Calculations on AuTaSbS$_5$ (space group P$\bar{1}$, triclinic) with r²SCAN+rVV10 yield a unit cell volume (64 atoms) of 1552 Å³.
Calculations on La$_9$Pd$_5$Pt (space group P1, triclinic) with r2SCAN meta-GGA yield a unit cell volume of 421.8 Å³, a number of atoms in the cell of 15 and a volume per atom of 28.12 Å³.